DFT results

Free holes in Cl1 Ho1 O4 W1 in No. 12 was studied in r2SCAN+SOC, where its Seebeck coefficient at room temperature and a carrier concentration of 1e+18 cm⁻³ equals 718 μV K⁻¹, its Seebeck coefficient at room temperature and a carrier concentration of 1e+19 cm⁻³ equals 520 μV K⁻¹, its Seebeck coefficient at room temperature and a carrier concentration of 1e+20 cm⁻³ equals 320 μV K⁻¹ and its Seebeck coefficient at room temperature and a carrier concentration of 1e+21 cm⁻³ equals 110 μV K⁻¹. Electrons in TiP2O7 in Pa-3 was studied in HSE06+SOC, where its Seebeck coefficient at room temperature and a carrier concentration of 1e+18 cm⁻³ equals -631 μV K⁻¹, its Seebeck coefficient at room temperature and a carrier concentration of 1e+19 cm⁻³ equals -434 μV K⁻¹, its Seebeck coefficient at room temperature and a carrier concentration of 1e+20 cm⁻³ equals -241 μV K⁻¹ and its Seebeck coefficient at room temperature and a carrier concentration of 1e+21 cm⁻³ equals -83 μV K⁻¹. Mobile electrons in F1 H3 K1 O3 P1 in No. 14 was studied in r2SCAN+SOC, where its Seebeck coefficient at room temperature and a carrier concentration of 1e+18 cm⁻³ equals -658 μV K⁻¹, its Seebeck coefficient at room temperature and a carrier concentration of 1e+19 cm⁻³ equals -460 μV K⁻¹, its Seebeck coefficient at room temperature and a carrier concentration of 1e+20 cm⁻³ equals -263 μV K⁻¹ and its Seebeck coefficient at room temperature and a carrier concentration of 1e+21 cm⁻³ equals -87 μV K⁻¹. Mobile electrons in Ag1 Ge1 In1 Se4 in No. 82 was studied in r2SCAN+SOC, where its Seebeck coefficient at room temperature and a carrier concentration of 1e+18 cm⁻³ equals -256 μV K⁻¹, its Seebeck coefficient at room temperature and a carrier concentration of 1e+19 cm⁻³ equals -96 μV K⁻¹ and its Seebeck coefficient at room temperature and a carrier concentration of 1e+20 cm⁻³ equals -27 μV K⁻¹. Mobile electrons in magnesium titanium oxide (MgTi2O5) in No. 36 was studied in r2SCAN+SOC, where its Seebeck coefficient at room temperature and a carrier concentration of 1e+18 cm⁻³ equals -671 μV K⁻¹, its Seebeck coefficient at room temperature and a carrier concentration of 1e+19 cm⁻³ equals -473 μV K⁻¹, its Seebeck coefficient at room temperature and a carrier concentration of 1e+20 cm⁻³ equals -277 μV K⁻¹ and its Seebeck coefficient at room temperature and a carrier concentration of 1e+21 cm⁻³ equals -94 μV K⁻¹. Free holes in barium silver indium fluoride (BaAgInF6) in No. 149 was studied in r2SCAN+SOC (remark: The holes are so heavy that they may hop rather than move in bands, which the calculation assumes), where its Seebeck coefficient at room temperature and a carrier concentration of 1e+18 cm⁻³ equals 835 μV K⁻¹, its Seebeck coefficient at room temperature and a carrier concentration of 1e+19 cm⁻³ equals 637 μV K⁻¹, its Seebeck coefficient at room temperature and a carrier concentration of 1e+20 cm⁻³ equals 438 μV K⁻¹ and its Seebeck coefficient at room temperature and a carrier concentration of 1e+21 cm⁻³ equals 240 μV K⁻¹. Within HSE06+SOC, mobile electrons in barium strontium arsenide (BaSr2As2) in No. 164 is found to have a Seebeck coefficient at room temperature and a carrier concentration of 1e+18 cm⁻³ of -543 μV K⁻¹, a Seebeck coefficient at room temperature and a carrier concentration of 1e+19 cm⁻³ of -346 μV K⁻¹, a Seebeck coefficient at room temperature and a carrier concentration of 1e+20 cm⁻³ of -163 μV K⁻¹ and a Seebeck coefficient at room temperature and a carrier concentration of 1e+21 cm⁻³ of -57 μV K⁻¹. Within r2SCAN+SOC, electrons in YInF6 in Fm-3m is found to have a Seebeck coefficient at room temperature and a carrier concentration of 1e+18 cm⁻³ of -442 μV K⁻¹, a Seebeck coefficient at room temperature and a carrier concentration of 1e+19 cm⁻³ of -248 μV K⁻¹, a Seebeck coefficient at room temperature and a carrier concentration of 1e+20 cm⁻³ of -89 μV K⁻¹ and a Seebeck coefficient at room temperature and a carrier concentration of 1e+21 cm⁻³ of -21 μV K⁻¹. Electrons in BaSb2 in P21/m was studied in r2SCAN+SOC (remark: The undoped crystal's own electrons and holes change the coefficient by 10 μV/K or more up to 10²⁰ per cm³ at 300 K, up to 10²⁰ at 600 K and up to 10²¹ at 900 K, and the second set's often at heavier doping and lower temperature too. Those values hang on the overlap, and on giving electrons and holes the same relaxation time. r2SCAN can close a real gap. HSE06 gives these bands no gap), where its Seebeck coefficient at room temperature and a carrier concentration of 1e+18 cm⁻³ equals -24 μV K⁻¹, its Seebeck coefficient at room temperature and a carrier concentration of 1e+19 cm⁻³ equals -28 μV K⁻¹, its Seebeck coefficient at room temperature and a carrier concentration of 1e+20 cm⁻³ equals -53 μV K⁻¹ and its Seebeck coefficient at room temperature and a carrier concentration of 1e+21 cm⁻³ equals -45 μV K⁻¹. Within HSE06+SOC, free holes in barium iridium phosphide (BaIrP) in No. 198 is found to have a Seebeck coefficient at room temperature and a carrier concentration of 1e+18 cm⁻³ of 6 μV K⁻¹, a Seebeck coefficient at room temperature and a carrier concentration of 1e+19 cm⁻³ of 6 μV K⁻¹, a Seebeck coefficient at room temperature and a carrier concentration of 1e+20 cm⁻³ of 5 μV K⁻¹ and a Seebeck coefficient at room temperature and a carrier concentration of 1e+21 cm⁻³ of 4 μV K⁻¹. Within HSE06+SOC, holes in YScO3 in P63cm is found to have a Seebeck coefficient at room temperature and a carrier concentration of 1e+18 cm⁻³ of 623 μV K⁻¹, a Seebeck coefficient at room temperature and a carrier concentration of 1e+19 cm⁻³ of 427 μV K⁻¹, a Seebeck coefficient at room temperature and a carrier concentration of 1e+20 cm⁻³ of 251 μV K⁻¹ and a Seebeck coefficient at room temperature and a carrier concentration of 1e+21 cm⁻³ of 132 μV K⁻¹. Holes in Zr3Ni4Ge4 in Immm was studied in r2SCAN+SOC (remark: The undoped crystal's own electrons and holes change the coefficient by 10 μV/K or more up to 10²⁰ per cm³ at 300 K, up to 10²¹ at 600 K and up to 10²¹ at 900 K, and the second set's often at heavier doping and lower temperature too. Those values hang on the overlap, and on giving electrons and holes the same relaxation time. HSE06 gives these bands no gap), where its Seebeck coefficient at room temperature and a carrier concentration of 1e+18 cm⁻³ equals 11 μV K⁻¹, its Seebeck coefficient at room temperature and a carrier concentration of 1e+19 cm⁻³ equals 11 μV K⁻¹, its Seebeck coefficient at room temperature and a carrier concentration of 1e+20 cm⁻³ equals 13 μV K⁻¹ and its Seebeck coefficient at room temperature and a carrier concentration of 1e+21 cm⁻³ equals 20 μV K⁻¹.